Crystal	Space group	System	Functional	Remark	Result
melilite-type Nd2Be2SiO7	-	300 K	DFT-r2SCAN	-	50% thermal conductivity accumulation frequency at 100 nm grain size 84 1/cm; 90% thermal conductivity accumulation frequency at 100 nm grain size 293 1/cm
Ca2YNpN4	P2/m	-	DFT-r2SCAN	-	J_s 0.20 T
C11H9FN2O2	P-1	-	r2SCAN+rVV10	-	elastic stiffness C24 -3.9 GPa; elastic stiffness C25 -0.4 GPa; elastic stiffness C26 -1.9 GPa; elastic stiffness C34 2.3 GPa; elastic stiffness C35 1.0 GPa; elastic stiffness C36 -1.4 GPa
Bi6IrO12	R-3	-	DFT-HSE06	-	calculated E_g (direct) 1.57 eV
Zr3B4	Immm	-	DFT-r2SCAN	-	elastic stiffness C44 185 GPa; elastic stiffness C55 188 GPa; elastic stiffness C66 167 GPa
ScRh6Ga5	Cmmm	-	DFT-r2SCAN	-	minimum Rh–Ga interatomic distance 2.57 angstrom; minimum Sc–Rh interatomic distance 2.67 angstrom
pseudowollastonite-type YSiO2N	C2/c	N-site vacancy, 8f site at (0.1, 0.34, 0.12)	DFT-HSE06	By its imaginary polar vibration the perfect crystal would distort at 0 K, and these numbers are for the undistorted form	(3+/+) transition level above the valence band 1.39 eV; (3+/+) transition level below the conduction band 4.38 eV; (+/-) transition level above the valence band 4.74 eV; (+/-) transition level below the conduction band 1.03 eV
ZrSn2Se6	P-31m	two-dimensional crystal, 2-layer slab	DFT-r2SCAN	-	surface EA 5.8 eV
W3Mo	Immm	-	DFT-r2SCAN	-	percentage change in lattice constant a for a volume change of 1% 0.34; relative change in lattice constant b (%) for a volume expansion of 1% 0.33; percent change in lattice parameter c per 1% change in volume 0.33
1T-niobium diselenide	-	-	r2SCAN+rVV10	-	per-atom electron population of the occupied Nb(4d) states 4.1; per-atom electron population of the occupied Se(4p) states 4.3; E_F-referenced center of mass of the occupied Se 4p partial DOS -3.50 eV
Ti2Rh	I4/mmm	uniaxially strained by -2% along [001]	PET-MAD-S 1.6 (machine-learned potential)	-	min. optical phonon freq. at Γ (imag. as negative) 189.1 1/cm
C4H6CdN8S2	P21/c	-	r2SCAN+rVV10 shifted to the HSE06 gap	-	zero-frequency electronic refractive index 1.89; ion-clamped dielectric constant 3.59; n(589 nm) 1.94; Δn (long-wavelength limit) 0.186; Δn at 589 nm 0.208; Abbe no. 26
Pb7S4Se3	Cm	Au substituting for Pb (site 7 of 7), 1 in 21	DFT-r2SCAN	-	a-axis lattice constant 7.440 angstrom; lattice parameter b 4.277 angstrom; unit-cell edge length c 24.44 angstrom; average bond length at the dopant site (6 nearest neighbors) 2.962 angstrom; ΔV/V (per-atom volumes) -0.637 %
YSiSe3	P21/c	Se vacancy, site 4e at 0.28 0.69 0.93	DD-RSH-CAM	further charges may be stable	(2+/0) transition level above the valence band 0.96 eV; (2+/0) transition level below the conduction band 1.98 eV; (0/2-) transition level above the valence band 2.41 eV; (0/2-) transition level below the conduction band 0.53 eV; (2-/4-) transition level above the valence band 2.66 eV; (2-/4-) transition level below the conduction band 0.27 eV
Zr4C2SbTe	P-6m2	-	DFT-r2SCAN	-	absorption cross section per unit volume of a small sphere in water from 400 to 700 nm 18 μm²/μm³; absorption cross section per unit volume of a small sphere in water from 700 to 1350 nm 5.4 μm²/μm³
FeAlO3	Pna2_1	-	r2SCAN+U	-	spin-spiral stabilization energy relative to the most stable collinear configuration 0.0 meV per magnetic atom; deviation from collinearity of the nearest mutually rotated spins in the spin spiral 0.00 °; spin-spiral rotation angle per unit length 0 ° per nm
Mg5TeSe4	I-4m2	-	r2SCAN+rVV10	-	K_0 48 GPa
Zr4O	Pm-3m	-	DFT-r2SCAN	-	average Bader charge of Zr 0.39 e; average Bader charge of O -1.55 e
Tl2FeP2O6	C2/m	-	r2SCAN+U	-	Néel temperature 5.4 K; magnetic transition temperature (MFA) 7.5 K; Curie-Weiss temperature θ_CW -8.3 K; bandwidth of the spin-wave dispersion 1.1 meV; largest spin-wave velocity 1.0 km/s; slowest spin-wave velocity v_sw 0.32 km/s
rutile tin dioxide(100) slab	-	-	r2SCAN+rVV10	-	surface energy per unit area 1.7 J m-2
TiTaPt2	Cmmm	-	DFT-r2SCAN	-	K_0 237 GPa
Ga3AlN4	Pm	-	DFT-r2SCAN	-	wavenumber of the highest-lying longitudinal polar phonon 798 1/cm
Cu2Ga2Se3S	C2	-	an optimally tuned hybrid (PBE-based, with a spin-orbit correction)	-	calculated energy difference ΔE_g between the smallest direct and fundamental band gaps using the optimally tuned (OT) hybrid 0.00 eV
manganese(III) phosphate (MnPO4)	P-1	-	r2SCAN+U	-	minimum P–O interatomic distance 1.50 angstrom; minimum Mn–O interatomic distance 1.86 angstrom
Zr5GaSn2	I4/mcm	-	DFT-r2SCAN	-	elastic stiffness C11 221 GPa; elastic stiffness C12 83.1 GPa; elastic stiffness C13 64.2 GPa; elastic stiffness C33 171 GPa; elastic stiffness C44 42.6 GPa; elastic stiffness C66 76.0 GPa
Hf3Ni5	Cmcm	-	DFT-r2SCAN	-	bare plasma frequency ω_pl 2.38 eV; square root of the mean-square Fermi velocity 2.28 ×10⁵ m/s; ρ_0λ product 21.1 ×10⁻¹⁶ Ω m²; minimum plasma frequency 2.09 eV; maximum plasma frequency 2.58 eV; product of resistivity and electron mean free path along the most favourable axis 18.8 ×10⁻¹⁶ Ω m²
amorphous Pr0.7Al0.3O1.5 on 4H-SiC	-	-	DFT-r2SCAN	a learned potential made the glass	mass density of the insulator 5.675 g/cm^3; electronic dielectric constant of the gate insulator 3.821
non-crystalline Ta0.2857O0.7143	-	interstitial Zn, average over sites, Fermi level at the valence band maximum (VBM), relative to hcp Zn metal	DFT-r2SCAN	the same calculation in HSE06 failed its lab check; a learned potential made the glass	formation energy in charge state +2 -5.54 eV; formation energy in charge state +1 -1.89 eV; formation energy in charge state 0 1.30 eV
marcasite-type iron diphosphide	-	-	DFT-r2SCAN	-	Fe-projected ⟨ω_ph⟩ 308 1/cm; P-projected ⟨ω_ph⟩ 354 1/cm
KNaSmNbO5	P4/nmm	-	DFT-r2SCAN	-	K_0 86 GPa
γ-BiB3O6	P21/c	-	DFT-r2SCAN	-	calculated E_g (direct) 4.03 eV
ErAu/3C-SiC(100) Schottky contact	-	-	DFT-r2SCAN	-	γ_int 1.78 J m-2